| Formula | Symmetry | Functional | Smallest direct quasiparticle gap from G0W0 on top of HSE06 [eV] | Excess of the smallest direct quasiparticle bandgap over the fundamental one in one-shot GW from HSE06 [eV] |
|---|---|---|---|---|
| BaW2O9Se | P21 | G0W0 from HSE06 | 6.22 | 0.05 |